Simulation summary

At the DFT (r2SCAN) level, TlLaIn4I4Br4 (#82) shows a cell volume of 1040 Å³ and a number of atoms in the cell of 28.
At the r²SCAN+rVV10 level, CuCdSbSe4 (#82) shows a cell volume of 362.0 Å³, a number of atoms in the cell of 14 and a volume per atom of 25.86 Å³.
According to DFT (r2SCAN), Pd4Ag3Hg (R-3m) has a cell volume (hexagonal axes, 24 atoms) of 391.7 Å³ and a volume per atom of 16.32 Å³.
At the DFT (PBE) level, NaNbS2 (#194) shows a cell volume (Z = 2) of 145.4 Å³.
At the DFT (PBEsol) level, Li2AuGe (#216) shows a cell volume (Z = 4) of 232.0 Å³ and a volume per atom of 14.50 Å³.
According to hybrid DFT (HSE06), HgMg2SSe2 (#156) has a cell volume (Z = 1) of 156.5 Å³.
According to DFT (PBEsol), Sn4CGe3 (#38) has a cell volume (Z = 2) of 399.9 Å³.
At the DFT (r2SCAN) level, Sr2BeSi2O7 (#15) shows a cell volume of 595.2 Å³, a number of formula units Z of 4 and a volume per atom of 12.40 Å³.
According to DFT (PBEsol), InSnO2 (#166) has a cell volume (hexagonal axes, Z = 3) of 189.0 Å³ and a volume per atom of 15.75 Å³.
According to MACE-MPA-0 (machine-learned potential), GaAlGe (#216) has a cell volume of 242.0 Å³ and a number of formula units Z of 4.
At the DFT (r2SCAN) level, Sc3SbN (#221) shows a cell volume (5 atoms) of 87.45 Å³ and a volume per atom of 17.49 Å³.
At the DFT-LDA level, Ta2MoPd (#225) shows a cell volume of 255.9 Å³, a number of formula units Z of 4 and a volume per atom of 15.99 Å³.
According to DFT (r2SCAN), KSrI3 (R3c) has a cell volume (hexagonal axes, Z = 6) of 1452 Å³.
At the DFT (PBEsol) level, ScAuSi (P-6m2) shows a cell volume (Z = 2) of 103.5 Å³.
According to DFT (r2SCAN), ZrCo2Ga5 (#139) has a cell volume (Z = 2) of 230.4 Å³ and a volume per atom of 14.40 Å³.
According to r²SCAN+rVV10, BaGa2Se4 (P4/nbm) has a cell volume (Z = 2) of 398.6 Å³.
According to hybrid DFT (HSE06), ordered Mg0.75Cd1.25C (#215) has a cell volume of 181.4 Å³ and a number of atoms in the cell of 12.
According to DFT (PBE), HfSi2O6 (C222) has a cell volume (Z = 2) of 310.7 Å³ and a volume per atom of 17.26 Å³.
According to SevenNet-l3i5 (machine-learned potential), Ti2Cr2C3 (C2/m) has a cell volume of 146.7 Å³, a number of atoms in the cell of 14 and a volume per atom of 10.48 Å³.
According to r²SCAN+rVV10, Zr2PdAg3Al2 (#156) has a cell volume of 143.9 Å³ and a number of formula units Z of 1.
According to DFT (r2SCAN), CaSc2HfO6 (#148) has a cell volume (hexagonal axes) of 418.9 Å³ and a number of atoms in the cell of 30.
At the DFT-LDA level, CdGa2Bi2 (Cmmm) shows a cell volume (10 atoms) of 250.1 Å³ and a volume per atom of 25.01 Å³.
According to PET-MAD-S 1.6 (machine-learned potential), Ta2Nb2As3P (P1) has a cell volume of 136.5 Å³ and a number of atoms in the cell of 8.
At the DFT (r2SCAN) level, HfCu4Zn (#216) shows a cell volume (Z = 4) of 320.9 Å³.